Computed values

Sn$_2$S$_3$ in P2$_1$/m, No. 11; r2SCAN with spin–orbit coupling (remark: The undoped crystal's own electrons and holes change the coefficient by 10 μV/K or more up to 10¹⁸ per cm³ at 600 K and up to 10¹⁹ at 900 K, and the second set's often at heavier doping and lower temperature too. Those values, of which some even have their sign reversed, hang on the gap, and on giving electrons and holes the same relaxation time. r2SCAN usually makes a gap too narrow. HSE06 gives these bands a gap of 0.95 eV); intrinsic conductivity normalised by the scattering time τ along the axis of highest σ at 600 K 0.046 ×10¹⁸ per Ω m s; intrinsic conductivity normalised by the scattering time τ along the axis of highest σ at 900 K 0.46 ×10¹⁸ per Ω m s; σ/τ (no doping, second principal direction, T = 300 K) 3.8e-05 ×10¹⁸ per Ω m s; σ/τ (no doping, second principal direction, T = 600 K) 0.029 ×10¹⁸ per Ω m s; σ/τ (no doping, second principal direction, T = 900 K) 0.37 ×10¹⁸ per Ω m s
Y3MgCu2 in P4/mmm; r2SCAN meta-GGA; real dielectric function ε$_1$(633 nm) -4.8; imaginary part of the relative permittivity at 633 nm 11
InGaPAs in P3m1, No. 156, (10$\bar{1}$0) plane strained biaxially by +0.8%; r2SCAN meta-GGA; lowest optical phonon frequency at Γ (imaginary shown as negative) 35.24 1/cm
CaMgBe$_4$P$_4$ in P$\bar{3}$m1, No. 164; HSE06 hybrid DFT; computed minimum direct energy gap 2.33 eV
Y$_2$Pt$_9$Al in Cmmm, No. 65; r2SCAN meta-GGA; real dielectric function ε$_1$(633 nm) -6.3; imaginary part of the relative permittivity at 633 nm 25
Ba$_2$Pd$_{12}$Bi$_7$ in P$\bar{3}$, No. 147; r2SCAN meta-GGA; mean atomic volume 22.2 Å³ per atom
YHfPd2 in P4/mmm; r2SCAN meta-GGA; imaginary dielectric function ε$_2$ (interband only) at 0.5 eV 53; imaginary dielectric function ε$_2$ (interband only) at 0.75 eV 27; imaginary dielectric function ε$_2$ (interband only) at 1 eV 16; imaginary dielectric function ε$_2$ (interband only) at 1.25 eV 16; imaginary dielectric function ε$_2$ (interband only) at 1.5 eV 14; imaginary dielectric function ε$_2$ (interband only) at 2 eV 9.0
Sc$_2$HfZn$_6$ in P6/mmm, No. 191; r2SCAN meta-GGA; mean atomic volume 16.9 Å³ per atom
Ga$_2$AlAs$_3$ in Cmc2$_1$, No. 36; HSEsol; net magnetization 0.00 μB per atom
Y$_3$Ni$_2$Sn$_3$ in Cmcm, No. 63; r2SCAN meta-GGA; DOS at the Fermi level 0.37 per eV per atom
Ag$_2$SbOF$_5$ in Imm2, No. 44; DFT (PBEsol) (remark: doubtful: two programs disagree under PBEsol); mean atomic volume 18.7 Å³ per atom
TlCuAsO4 in C2/c; r2SCAN+U; 6s-projected electron count per Tl site in the occupied bands 1.8; Tl 6s-band center vs. VBM (occupied states) -2.55 eV; 6p-projected electron count per Tl site in the occupied bands 0.6; Tl 6p-band center vs. VBM (occupied states) -2.46 eV; 3d-projected electron count per Cu site in the occupied bands 9.2; Cu 3d-band center vs. VBM (occupied states) -3.68 eV
Ag$_3$Tl$_2$BiO$_6$ in C2/m, No. 12, +1.6% biaxial strain in (100), no Poisson relaxation; r2SCAN meta-GGA; lowest optical phonon frequency at Γ (imaginary shown as negative) 19.79 1/cm
Ti$_2$Pd$_2$SnGe in Pm, No. 6; r2SCAN shifted to the HSE06 gap; computed optical absorption onset relative to E$_g$ 0.62 eV; direct absorption onset at α = 10 μm⁻¹ 1.61 eV; direct absorption coefficient at 589 nm 77 per μm; η$_{max}$ of an ideal 0.5 μm thick solar cell (direct transitions only) 16.4 %
CuScSb$_2$S$_5$ in Cmc2$_1$, No. 36, copper antisite on the scandium site (CuSc); HSE06 hybrid DFT (remark: further charges may be stable); E(-1/-2) - E$_{VBM}$ 0.59 eV; E$_{CBM}$ - E(-1/-2) 0.98 eV; E(-2/-4) - E$_{VBM}$ 1.54 eV; E$_{CBM}$ - E(-2/-4) 0.03 eV
red lead (Pb$_3$O$_4$); HSE06 hybrid DFT; computed band gap 2.20 eV [experiment: band gap 2.1 eV (diffuse reflectance spectroscopy)]